Simulation summary

We ran PBEsol on AgAuMg₂Y₄ (P4/mmm) (1/1 superlattice) and found that its DOS near EF (about ±0.4 eV) is 1.020 states/eV per atom. We ran r²SCAN on BNa₂O₃Rb (Pmmn) and found that its principal component of the electric field gradient at the rubidium site is -8.90 ×10²¹ V/m², its η of the EFG at Rb is 0.02, its magnitude of CQ(Rb) is 28.7 MHz, its highest zero-field quadrupole resonance frequency of the Rb nuclei is 14.4 MHz, its principal component of the electric field gradient at the sodium site is 0.83 ×10²¹ V/m² and its η of the EFG at Na is 0.61.